DFT results

crystal & space group & method & remark & result \\
\hline
BeCu2Br2Cl2 & Fmm2 & PET-OMat-S+D3(BJ) (machine-learned potential) & - & volume of the unit cell 589.2 Å³; number of formula units Z 4 \\
ScInGa2N4 & P4/mmm & DFT-PBEsol & - & volume of the unit cell 86.86 Å³; number of formula units Z 1 \\
KSnIO6 & P312 & DFT-HSE06 & - & volume of the unit cell (9 atoms) 145.4 Å³; volume per atom 16.16 Å³ \\
WRu3Si4 & R3 & DFT (LDA) & - & volume of the unit cell (hexagonal axes) 314.0 Å³; number of atoms in the cell 24 \\
YNi$_2$P$_2$ & I4/mmm & DFT-r2SCAN & - & volume of the unit cell (Z = 2) 139.2 Å³ \\
NaAg$_2$AlF$_6$ & Fm$\bar{3}$m & DFT-PBEsol & - & volume of the unit cell (40 atoms) 498.4 Å³ \\
Li$_4$ZrS$_4$ & I$\bar{4}$2m & DFT (LDA) & - & volume of the unit cell 370.4 Å³; number of formula units Z 2 \\
wurtzite MgTe & P63mc & vdW-DF-cx & - & volume of the unit cell (Z = 2) 135.6 Å³ \\
Ti$_4$Pt$_4$AlInSb$_2$ & I$\bar{4}$ & PET-OMat-S+D3(BJ) (machine-learned potential) & - & volume of the unit cell (24 atoms) 454.7 Å³ \\
SnB$_2$TiO$_6$ & R$\bar{3}$ & HISS & - & volume of the unit cell (hexagonal axes, 30 atoms) 331.7 Å³ \\
ZrSe2 & R-3m & HSE06+D3 & - & volume of the unit cell (hexagonal axes, 9 atoms) 240.4 Å³ \\
orthorhombic lanthanum scandate & Pnma & revTPSS & - & volume of the unit cell (Z = 4) 266.4 Å³ \\
Ca$_6$As$_2$Cl$_3$Br$_3$ & P$\bar{4}$m2 & SevenNet-l3i5 (machine-learned potential) & - & volume of the unit cell (14 atoms) 404.5 Å³; volume per atom 28.89 Å³ \\
TaV$_5$Nb & P$\bar{1}$ & DFT-r2SCAN & - & volume of the unit cell 205.9 Å³; number of formula units Z 2 \\
zircon-type yttrium orthovanadate & - & DFT-PBEsol & - & volume of the unit cell (Z = 4) 315.6 Å³ \\
Li$_3$SbO$_4$ (lithium orthoantimonate) & P2/c & r2SCAN+rVV10 & - & volume of the unit cell (16 atoms) 149.0 Å³ \\
MgHg$_5$Se$_2$Te$_4$ & P3m1 & PET-OMat-S (machine-learned potential) & - & volume of the unit cell 413.7 Å³; number of formula units Z 1; volume per atom 34.48 Å³ \\
Ni2PtAl3 & P3m1 & PET-MAD-S 1.6 (machine-learned potential) & - & volume of the unit cell 80.62 Å³; number of atoms in the cell 6; volume per atom 13.44 Å³ \\
InS$_2$ & P$\bar{3}$m1 & HISS & - & volume of the unit cell (Z = 1) 61.67 Å³ \\
ZrSnPt$_6$ & Fm$\bar{3}$m & TM & - & volume of the unit cell (32 atoms) 514.9 Å³; volume per atom 16.09 Å³ \\
Ni$_5$BiAs & Fd$\bar{3}$m & DFT-PBE & - & volume of the unit cell 1558 Å³; number of formula units Z 16 \\
HgBe$_2$Te$_3$ & I$\bar{4}$m2 & DFT-r2SCAN & - & volume of the unit cell (Z = 2) 317.9 Å³; volume per atom 26.49 Å³ \\
B2 platinum manganese & Pm$\bar{3}$m & PET-OMat-S (machine-learned potential) & not the ground state & volume of the unit cell 30.44 Å³; number of atoms in the cell 2 \\
LiSbSe$_2$ & R$\bar{3}$m & DFT-r2SCAN & - & volume of the unit cell (hexagonal axes, 12 atoms) 277.0 Å³ \\
Y$_3$BiS$_6$ & Pm & r2SCAN+D4 & - & volume of the unit cell 535.2 Å³; number of atoms in the cell 20 \\
ZnTe (zinc telluride) & P6$_4$22 & DFT-PBEsol & - & volume of the unit cell (6 atoms) 149.8 Å³ \\
Sr$_2$HfZrO$_6$ & P4/mbm & DFT-PBE & - & volume of the unit cell 281.5 Å³; number of formula units Z 2; volume per atom 14.08 Å³ \\
LiUN$_2$ & I4$_1$/amd & DFT-PBE & - & volume of the unit cell (Z = 4) 211.8 Å³ \\
D022 VNi3 & I4/mmm & DFT-PBEsol & - & volume of the unit cell (8 atoms) 86.09 Å³ \\
Cu$_5$In & R32 & PET-MAD-S 1.6 (machine-learned potential) & - & volume of the unit cell (hexagonal axes) 234.7 Å³; number of formula units Z 3; volume per atom 13.04 Å³ \\
AlN & F-43m & PET-MAD-S 1.6 (machine-learned potential) & - & volume of the unit cell 83.49 Å³; number of formula units Z 4; volume per atom 10.44 Å³ \\
Ag$_2$Al & P$\bar{6}$2m & HISS & - & volume of the unit cell 150.1 Å³; number of atoms in the cell 9 \\